Simulation summary

formula; space group; theory; reflectance (450 nm) [%]; reflectance (550 nm) [%]; reflectance (633 nm) [%]; reflectance (650 nm) [%]
Y2Ir3CuP4; P-4m2; r2SCAN; 38; 35; 41; 43
Ta₃W; #123; r2SCAN; 47; 45; 46; 48
alpha-cerium metal; -; r2SCAN; 72; 75; 71; 72
Ta₂Cr₃Ga; #166; r2SCAN; 58; 60; 60; 60
Pd₆Ag₅Zn; #65; r2SCAN; 51; 57; 58; 57
NbIrSi; Pnma; r2SCAN; 52; 54; 55; 56
CsCl-type HoZn; -; r2SCAN; 49; 51; 50; 50
PdPtCuGe; F-43m; r2SCAN; 35; 48; 59; 60
AgZnAl; #156; r2SCAN; 76; 80; 81; 81
La₂Pd₃PtAs₄; #115; r2SCAN; 46; 45; 43; 43
LaAu₂Sn₃; #12; r2SCAN; 58; 60; 62; 63
Zr₆NbRh₂; #12; r2SCAN; 54; 58; 61; 61
Ir4InSb12; Im-3; r2SCAN; 53; 55; 50; 50
CaPtAl₄; #51; r2SCAN; 62; 61; 63; 62
La₂PdZn₄Si₃; #115; r2SCAN; 53; 55; 53; 53
ScWMo; #74; r2SCAN; 62; 66; 62; 61
Ba3Zn9Al2; Immm; r2SCAN; 60; 59; 61; 61
La₄AuGeO; #63; r2SCAN; 44; 44; 50; 52
Ca₆Ga₅; #71; r2SCAN; 52; 48; 61; 63
Hf₄RuCu; #123; r2SCAN; 51; 49; 53; 54
Zr₅Rh₄Zn; #123; r2SCAN; 37; 51; 59; 59
La₃FeBi; #160; r²SCAN+rVV10; 49; 48; 47; 46
Y₂ScMg; #123; r2SCAN; 52; 51; 47; 48
MgGa3; Pm-3m; r2SCAN; 85; 89; 90; 90